DFT results

According to r2SCAN+rVV10, Cu2CdGeSe4(001)/BaSnO3(100) has an interfacial work of separation of 0.803 J/m2, a shortest interatomic distance across the interface of 1.95 Å and an interface dipole barrier of -0.353 eV. According to r2SCAN+rVV10, RbI4Br (P-1, no. 2) has a Rb 4p orbital occupancy per atom of 6.0, a barycentre of the filled part of the Rb 4p band referenced to the valence band edge E_v of -10.26 eV, an I 5p orbital occupancy per atom of 5.1, a barycentre of the filled part of the I 5p band referenced to the valence band edge E_v of -1.63 eV, a Br 4p orbital occupancy per atom of 5.3 and a barycentre of the filled part of the Br 4p band referenced to the valence band edge E_v of -1.96 eV. According to r2SCAN+U, Co3NiPbO8 (C2/m, no. 12) has a B_0 of 127 GPa. According to DFT-r2SCAN, the (001) Sn2Pt2Ba surface (P2_1/m, no. 11) (half a plane of Ba termination above Pt and, on the other side, half a plane of Ba termination above Sn) has a γ_avg of 0.84 J/m2 and a tensile surface stress averaged over both faces and all in-plane directions of 0.2 N/m. At the DFT-r2SCAN level, InNbTe2O8 (Pca2_1, no. 29) shows a mean atoms-in-molecules (AIM) charge on In of 2.05 e, a mean atoms-in-molecules (AIM) charge on Nb of 2.88 e, a mean atoms-in-molecules (AIM) charge on Te of 2.44 e and a mean atoms-in-molecules (AIM) charge on O of -1.23 e. At the DFT-HSE06 level, CrNa2Cl2F2 (P-1, no. 2) shows a highest Cr on-site moment magnitude within atom-centered spheres of 3.05 μB. At the DFT-r2SCAN level, Pd2NiSb4 (C2/m, no. 12) shows a stiffness coefficient c11 of 170 GPa, a stiffness coefficient c12 of 62.1 GPa, a stiffness coefficient c13 of 58.0 GPa, a stiffness coefficient c22 of 141 GPa, a stiffness coefficient c23 of 76.4 GPa and a stiffness coefficient c33 of 140 GPa. At the r2SCAN+rVV10 level, Mn2TeSe3 (Pm) shows a g(E_F) of 0.34 per eV per atom.